Compound, Symmetry, Functional, Result
rutile molybdenum dioxide, -, PET-OMat-S (machine-learned potential), unit cell volume 71.92 Å³; number of formula units Z 2
orthorhombic Ba2SrCa2(BO3)3Cl, "C222_1, no. 20", r2SCAN, volume of the unit cell 1074 Å³; number of formula units Z 4
orthorhombic SnSi3, "Fmm2, no. 42", LAK, unit cell volume 404.6 Å³; number of formula units Z 4
orthorhombic ZrAu, "Pmma, no. 51", PBEsol, unit-cell volume 75.75 Å³; number of atoms in the cell 4
orthorhombic MgTa2O5, "Cmcm, no. 63", r2SCAN, conventional cell volume 449.6 Å³; number of atoms in the cell 32
monoclinic zinc diarsenide, -, PBEsol, conventional cell volume (24 atoms) 551.3 Å³
trigonal CMo2, "P-3m1, no. 164", HSEsol, volume of the unit cell (Z = 1) 36.18 Å³; volume per atom 12.06 Å³
BeZnS2, P63mc, PBEsol, volume of the conventional unit cell 133.5 Å³; number of atoms in the cell 8
hexagonal RbGaPH, "P6_3mc, no. 186", mBEEF, unit cell volume 176.0 Å³; number of formula units Z 2; volume per atom 22.00 Å³
tetragonal Nb2Al, "I4/mcm, no. 140", r2SCAN, cell volume V 208.5 Å³; number of formula units Z 4
Ac3Pt4Ge4, C2/m, r2SCAN, unit cell volume (Z = 2) 501.2 Å³
tetragonal Cu2ZnCl4, "I-42m, no. 121", PBEsol, cell volume 294.5 Å³; number of formula units Z 2